DFT results

According to DFT (r2SCAN), Ca2SiO4 (space group Pna21) has a unit cell volume of 361.5 Å³ and a number of atoms in the cell of 28. According to DFT-PBEsol, PtNiGeSi (space group Pmn21) has a conventional cell volume of 112.7 Å³ and a number of atoms in the cell of 8. At the DFT (r2SCAN) level, La6MoO12 (space group R-3) shows a cell volume V (hexagonal axes) of 912.0 Å³ and a number of formula units Z of 3. At the DFT (r2SCAN) level, BaScZn2 (space group P4/mmm) shows a cell volume (Z = 1) of 98.28 Å³ and a volume per atom of 24.57 Å³. According to DFT (r2SCAN), FeCoP (space group F-43m) has a unit cell volume of 139.1 Å³, a number of atoms in the cell of 12 and a volume per atom of 11.59 Å³. At the r2SCAN+rVV10 level, h-BN shows a unit cell volume (Z = 2) of 35.34 Å³ and a volume per atom of 8.835 Å³. At the DFT-PBEsol level, Yb4Sb2O (space group I4/mmm) shows a cell volume V (Z = 2) of 331.7 Å³ and a volume per atom of 23.70 Å³. At the r2SCAN+rVV10 level, MAX-phase Zr2InN shows a cell volume of 138.8 Å³ and a number of atoms in the cell of 8. At the rev-vdW-DF2 level, Ir2CdAl (space group P4/mmm) shows a cell volume (4 atoms) of 61.38 Å³ and a volume per atom of 15.34 Å³. According to hybrid DFT (HSE06), TiCu6Al5 (space group Cmmm) has a unit cell volume of 323.5 Å³ and a number of formula units Z of 2. At the r2SCAN+rVV10 level, MgBr2·2H2O (space group C2/m) shows a unit cell volume (Z = 2) of 251.5 Å³ and a volume per atom of 13.97 Å³. According to DFT-PBEsol, MgTi5Al2 (space group Cmmm) has a cell volume (16 atoms) of 265.9 Å³. According to DFT-PBEsol, Mg3Hg5S7Se (space group P3m1) has a volume of the conventional unit cell of 397.4 Å³ and a number of formula units Z of 1. According to DFT (r2SCAN), Li4(C2)(CN2) (space group P4/mmm) has a unit-cell volume (9 atoms) of 110.1 Å³. According to GAM, ordered Ba2Sb0.5P0.5 (space group P4/mmm) has a unit cell volume (6 atoms) of 264.9 Å³. At the DFT (r2SCAN) level, LuPt (space group Cmcm) shows a unit cell volume of 166.1 Å³ and a number of atoms in the cell of 8. According to TM, BPSe4 (space group I-4) has a unit cell volume (Z = 2) of 266.6 Å³. At the DFT (r2SCAN) level, RbKTeF6 (space group P3) shows a volume of the conventional unit cell of 151.2 Å³ and a number of formula units Z of 1. According to DFT-PBEsol, Ba3Ga4Si2 (space group C2/m) has a volume of the unit cell of 477.0 Å³, a number of formula units Z of 2 and a volume per atom of 26.50 Å³. At the DFT (r2SCAN) level, Y5CuPb3 (space group P63/mcm) shows a unit cell volume (18 atoms) of 487.8 Å³ and a volume per atom of 27.10 Å³. At the MACE-MPA-0 (machine-learned potential) level, ScGaAlInO6 (space group R3) shows a unit cell volume (hexagonal axes) of 327.2 Å³ and a number of formula units Z of 3. According to optB88-vdW, RbLi2AsBr6 (space group R-3) has a unit cell volume (hexagonal axes, Z = 3) of 926.6 Å³. According to DFT (r2SCAN), Y6As5Bi (space group C2/m) has a unit cell volume of 619.1 Å³ and a number of formula units Z of 2. At the GFN1-xTB (tight binding) level, In6N5P (space group P3m1) shows a cell volume (Z = 1) of 225.4 Å³ and a volume per atom of 18.78 Å³.